DFT results

Compound & Space group & Case & Functional & Surface electron affinity [eV] \\
\hline
PdP2 & C2/c & (100) surface, ending in P over Pd, from the bulk band edges & HSE06 & 4.60 \\
Zr(C2O4)(OH)2 & C2/c & (110) surface, ending in O over CH, from the bulk band edges & HSE06 & 2.07 \\